Simulation summary

Ca2Cu3AgP4 (P-4m2) was studied in r2SCAN, where its real dielectric function ε1(633 nm) equals 4.8 and its imaginary part of the dielectric function at 633 nm equals 4.7.
CaAu2SnSe4 (I222) was studied in r2SCAN and r2SCAN+rVV10, where its maximum polar LO phonon wavenumber equals 245 1/cm.
Within vdW-DF2, CaTiBr5 (C2/c) (remark: doubtful: it includes the strain energy of another functional's geometry) is found to have a formation energy from the elements of -1.98 eV/atom.
chalcopyrite zinc tin diarsenide was studied in HSE06+SOC, where its S_undoped(600 K) with DOS scattering equals -572 uV/K and its S_undoped(900 K) with DOS scattering equals -371 uV/K.